Computed values

[r2SCAN with HSE06 band edges] B3BiF12 in P6_3/m, hexagonal, substitutional Pb impurity at the Bi site, in the growth limit that most favours this defect: E_form (EF at midgap) = -0.76 eV